First-principles data

| crystal | space group | system | method | result | measured |
|---|---|---|---|---|---|
| YZnSbO | #129 | at 600 K | r2SCAN meta-GGA | median speed of heat-carrying phonons along the lowest-κ direction 2.0 km s⁻¹; median relaxation time of heat-carrying phonons along the lowest-κ direction 12 ps | - |
| InN | F-43m | at 10 GPa | HSE06 hybrid DFT | calculated minimum direct energy gap 0.758 eV | InN (zincblende, F-43m) at ambient pressure: band gap = 0.61 eV (direct) |
| Ga₈BiAs₇ | #216 | neutral vacancy on the Ga sublattice (V_Ga), site 16e at 0.13 0.13 0.13, Ga-rich | r2SCAN meta-GGA | unrelaxed E_form 3.00 eV | - |
| Sr₄AuIn | #62 | - | r2SCAN meta-GGA | magnetization 0.030 T; degree of spin polarisation at the Fermi energy -4 % | - |